DFT results

## Sn2PbSi in P-6m2, -2% uniaxial strain along [0001]
r2SCAN meta-GGA results
lowest optical phonon at the zone centre (negative if imaginary): 18.49 cm⁻¹

## MnIn in P6/mmm
SevenNet-0 (machine-learned potential) results
lowest optical phonon at the zone centre (negative if imaginary): 43.54 cm⁻¹

## Mo₄Si₂CN in P3̄m1, trigonal
r2SCAN meta-GGA results
lowest optical phonon at the zone centre (negative if imaginary): 35.64 cm⁻¹

## Li₃PO₄ in I4̄2m, tetragonal
r2SCAN meta-GGA results
lowest optical phonon at the zone centre (negative if imaginary): 251.0 cm⁻¹
mean electronic relative permittivity: 2.456
long-wavelength refractive index (mean over directions): 1.567
birefringence (extraordinary less ordinary index): 0.006
measured: Li3PO4 (lithiophosphate, Pmn21): refractive index 1.55 (at 589 nm, least principal value)

## HfPt2Se5Te in P3m1, -1.6% biaxial strain in the (0001) plane
rVV10 results
lowest optical phonon at the zone centre (negative if imaginary): 20.35 cm⁻¹

## VZrTi₂Ge₂ in P4̄m2, tetragonal, -1.5% (001) biaxial strain, out-of-plane dimension fixed
HSE06 hybrid DFT results
lowest optical phonon at the zone centre (negative if imaginary): 119.3 cm⁻¹

## Al₂B₃N₅ in I4̄m2, tetragonal, +2% isotropic strain within the (100) plane
DFT (PBEsol) results
lowest optical phonon at the zone centre (negative if imaginary): 206.7 cm⁻¹

## MgZn3Te4 in P-4m2
r2SCAN meta-GGA results
lowest optical phonon at the zone centre (negative if imaginary): 44.11 cm⁻¹

## ordered Mg₀.₄Cd₀.₂Zn₀.₄Te in R3m, rhombohedral
DFT (PBEsol) results
lowest optical phonon at the zone centre (negative if imaginary): 20.36 cm⁻¹

## AlIr₂Sr₂Si in P4mm, tetragonal, -1.5% isotropic strain within the (001) plane
DFT (PBEsol) results
lowest optical phonon at the zone centre (negative if imaginary): 105.3 cm⁻¹

## Ga₂BAs₃ in Imm2, orthorhombic, in the Ga₂BP₃ lattice
DFT (PBEsol) results
lowest optical phonon at the zone centre (negative if imaginary): 53.94 cm⁻¹

## GeO₂ in P2₁/c, monoclinic
PET-OMat-S+D3(BJ) (machine-learned potential) results
lowest optical phonon at the zone centre (negative if imaginary): 34.25 cm⁻¹

## ordered Cs₀.₅Rb₀.₅AuO₂ in Amm2, orthorhombic
DFT (PBEsol) results
lowest optical phonon at the zone centre (negative if imaginary): 50.69 cm⁻¹

## SnIn₂Br₂I₂ in C2/m, monoclinic
r2SCAN meta-GGA results
lowest optical phonon at the zone centre (negative if imaginary): -28.23 cm⁻¹
mean electronic relative permittivity: 6.446
long-wavelength refractive index (mean over directions): 2.539

## Cu₄BaAs₂ in R3̄m, rhombohedral
DFT (PBEsol) results
lowest optical phonon at the zone centre (negative if imaginary): 53.22 cm⁻¹

## TiGeN2O in Cc
SevenNet-0 (machine-learned potential) results
lowest optical phonon at the zone centre (negative if imaginary): 105.4 cm⁻¹